| Compound | Symmetry | System | Functional | Result |
|---|---|---|---|---|
| AgBC4N4 | P-43m | nitrogen-site gallium (Ga_N), 1 in 16 | r²SCAN | total spin magnetic moment of the cell 2 μ_B; largest atomic spin magnetic moment 0.809 μ_B |
| tetragonal Si3Ge (112) [diamond structure (110)]/rhombohedral MoS2 (0001) | - | - | r²SCAN+rVV10 with HSE06 band edges | valence band offset Ev(film) − Ev(substrate) 0.22 eV; conduction band offset Ec(film) − Ec(substrate) -0.37 eV |
| Sr5AuZn2 | I4/mcm | - | r²SCAN | smallest zinc–zinc separation d_min 2.43 Å; distance between the nearest strontium and zinc atoms 3.23 Å; distance between the nearest strontium and gold atoms 3.41 Å |
| ScYSe3 | Pnma | - | r²SCAN | mh* along b 0.24 m0; hole effective mass along [001] 1.1 m0; a-axis hole mass mh,a 1.7 m0 |
| Zn4H2SCl4 | Cmc21 | - | HSE06 | E_compound − E_competing phases 38 meV per atom |
| MgGeP2 | I-42d | temperature: 300 | HSE06 | lattice thermal conductivity along the most conductive direction at room temperature from the Boltzmann transport equation with HSE06 26.36 W/(m K); mean lattice contribution to the thermal conductivity at room temperature with all elements monoisotopic (Boltzmann equation, HSE06) 25.58 W/(m K); four-phonon scattering rate normalized to the total rate for heat-carrying phonons at room temperature (BTE at the HSE06 level) 6.5 %; Λ at κ_cum/κL = 0.5 (HSE06 phonon BTE, 300 K) 203.6 nm; a-axis lattice thermal conductivity at room temperature (BTE, HSE06) 23.17 W/(m K); lattice thermal conductivity along the b axis at room temperature from the Boltzmann transport equation with HSE06 23.17 W/(m K) |
| Zn2AgMg3Y3 | P-62m | - | r²SCAN | CIE L* 85; CIELAB red-green coordinate a* 2; CIELAB b* 10; C* value in CIELAB color space 10 |
| Sc6BeBr10 | P-1 | - | r²SCAN+rVV10 shifted to the HSE06 gap | calculated excess of the optical onset over the energy gap 0.13 eV; optical absorption edge at 10 μm⁻¹ (direct transitions only) 0.62 eV; α_dir(589 nm) 21 per μm; limiting efficiency of a 0.5-micrometre-thick solar cell based on the direct absorption spectrum 12.9 % |